{"formula": "HfTiPd6Zn4", "sg": "I4/mmm", "xc": "optB86b-vdW+SOC", "DOS near EF (about ±0.4 eV) [states/eV per atom]": 0.536}
{"formula": "Zr3NbGa2C2", "sg": "P-6m2", "xc": "r2SCAN", "DOS near EF (about ±0.4 eV) [states/eV per atom]": 0.343, "relative energy E_rel (reference: P3m1 ordering) [meV per atom]": 0.248}
{"formula": "MnIn12", "sg": "Im-3", "case": "at 3 gigapascals", "xc": "PBEsol", "DOS near EF (about ±0.4 eV) [states/eV per atom]": 0.503, "spin polarization near the Fermi level [%]": -17.66, "largest atomic spin magnetic moment [μ_B]": 3.242}
{"formula": "Ca2GaTe4", "sg": "P2_1/m", "xc": "PBEsol", "DOS near EF (about ±0.4 eV) [states/eV per atom]": 0.119}